First-principles data

AlO(CO3) in Ama2, No. 40
functional: r2SCAN+rVV10
calculated density: 2.35 g cm⁻³
energy relative to the most stable decomposition products: 240 meV/atom
E_coh: 5.67 eV/atom

Al88Y6.4Ni5.6 metallic glass
functional: r²SCAN
remark: a learned potential made the glass
mass density (ρ): 3.16 g cm⁻³

Au4Sn3GeAs4 in P1
functional: r²SCAN
calculated density: 8.627 g cm⁻³
mean nearest-neighbour distance: 2.533 Å
unit-cell edge length a: 6.464 Å
unit-cell edge length b: 6.676 Å
c-axis length: 7.763 Å
mean Sn–neighbor distance (4 nearest neighbors): 2.679 Å

FeCr2S4 in C2/m, No. 12
functional: r²SCAN
calculated density: 4.06 g cm⁻³
experimental value: FeCr2S4 (daubréelite, Fd-3m): density = 3.81 g/cm³ (measured density, natural mineral)

ullmannite-type BiIrTe
functional: r²SCAN
calculated density: 12.40 g cm⁻³
energy relative to the most stable decomposition products: -84 meV/atom
E_coh: 4.18 eV/atom
experimental value: BiIrTe (pyrite-type derivative): density = 12.79 g/cm³ (298 K, X-ray density)

amorphous 53.7SnO2-18.1Ga2O3-16.1In2O3-12.1ZnO (mol%)
functional: r2SCAN+rVV10
remark: a learned potential made the glass
mass density (ρ): 6.304 g cm⁻³
elastic modulus: 122.081 GPa
mean number of nearest neighbours around a cation: 5.372
average nearest-neighbor bond length: 2.048 Å
formation energy per atom: -1.811 eV/atom

SrTe2F11 in Ibam, No. 72
functional: r²SCAN
calculated density: 3.78 g cm⁻³

KZrVF7 in Pnna, No. 52
functional: r2SCAN+U
calculated density: 3.72 g cm⁻³
energy relative to the most stable decomposition products: 7 meV/atom

amorphous 74.3TiO2-13.8Nb2O5-6La2O3-6ZrO2 (mol%)
functional: r2SCAN+rVV10
remark: a learned potential made the glass
mass density (ρ): 4.52 g cm⁻³

Ca2TiVN4 in P4mm, No. 99
functional: r²SCAN
calculated density: 3.72 g cm⁻³
energy relative to the most stable decomposition products: 85 meV/atom
E_coh: 5.55 eV/atom

Ca2ZnN2 in I4/mmm
functional: r²SCAN
calculated density: 3.61 g cm⁻³
energy relative to the most stable decomposition products: -120 meV/atom
E_coh: 3.91 eV/atom

TiFe2Si3 in Cmmm, No. 65
functional: GGA-PBEsol
calculated density: 4.915 g cm⁻³
mean nearest-neighbour distance: 2.380 Å
unit-cell edge length a: 5.213 Å
unit-cell edge length b: 8.182 Å
c-axis length: 3.862 Å
⟨dNN⟩ (Ti site, 10-fold coordination): 2.518 Å

Mg8Ag in I4/mmm, No. 139
functional: r²SCAN
calculated density: 2.61 g cm⁻³

Sr2HCl2F in P4/nmm, No. 129
functional: r²SCAN
calculated density: 3.74 g cm⁻³
energy relative to the most stable decomposition products: 0 meV/atom
E_coh: 4.28 eV/atom

CsGaBr4 in Pnma, No. 62
functional: r²SCAN
calculated density: 3.71 g cm⁻³
energy relative to the most stable decomposition products: -124 meV/atom
E_coh: 2.90 eV/atom

ZrNbMn3Al in P-3m1, No. 164
functional: r²SCAN
calculated density: 6.58 g cm⁻³
energy relative to the most stable decomposition products: 21 meV/atom
E_coh: 4.46 eV/atom
electronic DOS g(EF): 0.72 per eV per atom